Simulation summary

With HSE06+D3, we obtain for orthorhombic CsPbBr3 (space group #62) a total magnetic moment of 0.00 μB per formula unit.

With WC, we obtain for orthorhombic HfWTi2O8 (space group #44) (remark: another spin order may be lower) a magnetic moment of 1.84 μB per formula unit.

Calculations on monoclinic KBeBr3 (space group #12) with r²SCAN+rVV10 yield a magnetic moment per formula unit of 0.00 μB.

With r2SCAN meta-GGA, we obtain for TlSe-type TlInS2 a total spin moment per formula unit of 0.00 μB.

With r2SCAN meta-GGA, we obtain for tetragonal SrPt4Ge4 (space group #137) a M_tot of 0.00 μB per formula unit.

Calculations on triclinic Mn3Sn3GeO8 (space group #1) with r2SCAN meta-GGA yield a magnetic moment of 0.00 μB per formula unit.

With HSE06 hybrid DFT, we obtain for rhombohedral TlYS2 (space group #166) a total spin moment of 0.00 μB/formula unit.

With r²SCANh, we obtain for tetragonal GaTaO4 (space group #109) a magnetic moment of 0.00 μB per formula unit.